Calculated properties

| compound | symmetry | system | theory | E$_{ads}$(H) from BEEF-vdW [eV] | E$_{ads}$(N) from BEEF-vdW [eV] | BEEF-vdW adsorption energy difference (H minus N) [eV] |
|---|---|---|---|---|---|---|
| monoclinic ZrNbS$_{3}$ | P2$_{1}$/m | (10$\bar{1}$) surface plane, slab: large | BEEF-vdW, on RPBE's structures | 0.43 | 0.44 | 0.00 |